r²SCAN+rVV10 predicts that the rhombohedral YOF(0001)/hexagonal Co(0001) interface (remark: this method missed its lab check) has an out-of-plane static ε$_{r}$ of the film of 11.3. r²SCAN+rVV10 predicts that Pnma LaYO3(100) on Im-3m Fe(100) (remark: this method missed its lab check) has an out-of-plane static ε$_{r}$ of the film of 27.1.